DFT results

* La2AsBr2 (P-3m1): r2SCAN+rVV10 ε2 at 3 eV excluding the intraband (Drude) term 5.3, ε2 at 5 eV excluding the intraband (Drude) term 3.0
* Sr2MgPt4Si3 (No. 115): DFT-r2SCAN formation energy -1.0 eV/atom
* Pt8In(1 0 0) surface (No. 139), 4.2-Å-thick slab: DFT-HSE06 (remark: doubtful: it includes the strain energy of another functional's geometry) surface energy per unit area 2.2 J m⁻²
* BiSbIn2O6 (No. 31), +1% axial strain in the [001] direction: DFT-HSE06 calculated direct band gap 3.169 eV
* PdO2 (No. 58): r2SCAN+SOC (remark: The undoped crystal's own electrons and holes change the coefficient by 10 μV/K or more up to 10²⁰ per cm³ at 600 K and up to 10²¹ at 900 K, and the second set's often at heavier doping and lower temperature too. Those values, of which some even have their sign reversed, hang on the gap, and on giving electrons and holes the same relaxation time. r2SCAN usually makes a gap too narrow. HSE06 gives these bands a gap of 1.41 eV) intrinsic conductivity per unit relaxation time (σ/τ) at T = 300 K 0.0012 ×10¹⁸ per Ω m s, intrinsic conductivity per unit relaxation time (σ/τ) at T = 600 K 0.28 ×10¹⁸ per Ω m s, intrinsic conductivity per unit relaxation time (σ/τ) at T = 900 K 2.4 ×10¹⁸ per Ω m s
* Hf6CoAl2 (No. 189): DFT-r2SCAN average interband ε₂ between 800 and 2500 nm 28
* P4Se5 (No. 33): HSE06+D3 maximum phonon frequency ω_max at Γ (HSE06, no NAC) 519 cm-1, fraction of the total IR intensity in the strongest line (HSE06) 25 %, IR intensity of the strongest mode (HSE06) 272 km/mol per formula unit, volume-normalized sum of all IR mode intensities calculated with HSE06 4.86 km/mol per Å³, HSE06 frequency of the most intense IR mode 518 cm-1
* C13H8ClCuN5O (No. 11): DFT-HSE06 magnitude of the largest Cu magnetic moment within atomic spheres 0.69 μB
* Be2Ge2AsP3 (No. 5), Al incorporated on the Be sublattice: r2SCAN with HSE06 band edges donor level (+/0) above Ev 1.44 eV, donor level (+/0) below Ec 0.04 eV
* La2ScInO6 (P21/c): DFT-HSE06 (remark: doubtful) mh* (harmonic average over directions) 1.232 m₀
* Ba2SrIr3O12 (No. 8): DFT-r2SCAN zz component of the Sr electric-field-gradient tensor in its principal axis system -2.71 ×10²¹ V/m², EFG asymmetry parameter η at the Sr site 0.26, Sr NQCC (absolute value) 20.0 MHz, highest Sr NQR frequency 3.31 MHz
* Ca2V2O7 (P-1): G0W0@r2SCAN, before the exciton calculated G₀W₀ quasiparticle gap (excitonic effects neglected) 5.33 eV
* Zr2TiCo2Si3 (No. 36), (001) plane strained biaxially by +1%: PET-MAD-S 1.6 (machine-learned potential) energy difference ΔE with respect to the unstrained lattice 2.746 meV/atom, mean in-plane stress (negative in compression) 2.920 GPa
* C10H12CdCl2CuN4O7 (No. 2): r2SCAN+rVV10 opposite-spin valence band edge below the VBM 0.17 eV, spin splitting between the conduction band edges 0.24 eV
* Ba2CaB2Te2Se4 (P-1): SevenNet-0+D3(BJ) (machine-learned potential) bulk modulus 29 GPa
* GeSi (No. 12): DFT-r2SCAN me* at 28° from [10−1] 0.23 m₀, me* along b 0.33 m₀, me* at 15° from [101] 0.72 m₀